Calculated properties

We ran DFT-r2SCAN on Ca2Ir4ZnAs3 (P-4m2, No. 115) and found that its optical reflectivity R at 450 nm is 47 %, its optical reflectivity R at 550 nm is 53 %, its optical reflectivity R at 633 nm is 56 % and its optical reflectivity R at 650 nm is 56 %.